First-principles data

| formula | space group | system | theory | remark | result |
|---|---|---|---|---|---|
| amorphous Sc0.6Ta0.4O1.9 on 4H-SiC | - | - | r²SCAN with hybrid band edges | a learned potential made the glass | VBO (hole barrier) 2.059 eV |
| ZrTi₂In₄ | I4/mmm | - | r2SCAN meta-GGA | - | principal component of the electric field gradient at the zirconium site 7.48 ×10²¹ V/m²; Zr quadrupolar asymmetry parameter ηQ 0.00; magnitude of the Zr quadrupole coupling constant 31.8 MHz; highest pure quadrupole resonance frequency of zirconium 9.55 MHz; principal component of the electric field gradient at the titanium site -3.02 ×10²¹ V/m²; Ti quadrupolar asymmetry parameter ηQ 0.00 |
| Mg₃Zn₂S₅ | I-4m2 | - | M05-2X | - | calculated bandgap energy 5.99 eV |
| zincblende indium phosphide | F-43m | CB electrons | r²SCAN with spin–orbit coupling | - | (S²σ/τ)_max at T = 300 K 1.1 ×10¹⁰ W/(m K² s); (S²σ/τ)_max at T = 600 K 3.0 ×10¹⁰ W/(m K² s); (S²σ/τ)_max at T = 900 K 8.6 ×10¹⁰ W/(m K² s) |
| SrIn | Fdd2 | - | r2SCAN meta-GGA | - | elastic stiffness constant C11 60.1 GPa; elastic stiffness constant C12 20.2 GPa; elastic stiffness constant C13 18.0 GPa; elastic stiffness constant C22 60.3 GPa; elastic stiffness constant C23 13.0 GPa; elastic stiffness constant C33 47.5 GPa |
| Li₂TlLaO₄ | I-42m | - | r2SCAN meta-GGA | - | energy above hull (E_hull) 40 meV per atom; cohesive energy 4.70 eV atom⁻¹; ρ 6.75 g/cc; ΔHf (incl. SOC) -2.126 eV atom⁻¹ |
| WMoTe4 | Cmm2 | holes | HSE06 with spin–orbit coupling | - | thermoelectric power at 300 K and a carrier density of 1e+18 cm⁻³ 496 uV/K; thermoelectric power at 300 K and a carrier density of 1e+19 cm⁻³ 300 uV/K; thermoelectric power at 300 K and a carrier density of 1e+20 cm⁻³ 122 uV/K; thermoelectric power at 300 K and a carrier density of 1e+21 cm⁻³ 37 uV/K |
| MnFeCo₂ | P4/mmm | - | DFT (PBEsol) | - | minority-spin electron-phonon coupling constant λ 0.11; λtr (minority spin) 0.12 |